We ran PBEsol on Cr2N (chromium heminitride) [P-31m] and found that its unit cell volume (Z = 3) is 84.15 Å³. When PdSrAs [Cmcm] is calculated with PBEsol, the unit cell volume (12 atoms) is 277.0 Å³ and the volume per atom is 23.08 Å³. When Ta2TiSi2 [P4/mbm] is calculated with r²SCAN, the unit cell volume (10 atoms) is 153.7 Å³. We ran r²SCAN+rVV10 on K2TlInCl6 [R3] and found that its unit cell volume (hexagonal axes) is 928.8 Å³, its number of formula units Z is 3 and its volume per atom is 30.96 Å³. When C17H15BrO [C2] is calculated with r²SCAN+rVV10, the unit cell volume is 1322 Å³, the number of atoms in the cell is 136 and the volume per atom is 9.720 Å³. When NbAgS2 [P63mc] is calculated with r²SCAN+rVV10, the unit cell volume (8 atoms) is 144.0 Å³ and the volume per atom is 18.00 Å³. We ran r²SCAN on YAlO3 (yttrium monoaluminate) [R-3c] and found that its unit cell volume (hexagonal axes) is 302.6 Å³ and its number of formula units Z is 6. When Ca2PI [R-3m] is calculated with r²SCAN, the unit cell volume (hexagonal axes) is 356.3 Å³ and the number of formula units Z is 3. When Ga2Au2ScY [P-3m1] is calculated with PBEsol, the unit cell volume (6 atoms) is 114.3 Å³. We ran PET-OMAD-S (machine-learned potential) on HfPdSiP [P4/nmm] and found that its unit cell volume is 124.0 Å³ and its number of atoms in the cell is 8. When CaOCl [C2/m] is calculated with HSE06+D3, the unit cell volume (12 atoms) is 238.4 Å³. When green phase Y-211 is calculated with r²SCANh, the unit cell volume (36 atoms) is 489.6 Å³.